Computed values

Q: What does r2SCAN+rVV10 give for orthorhombic TiOF₂ (titanium oxyfluoride) in C222₁?
A: The electron band mass is 8.70 m_0.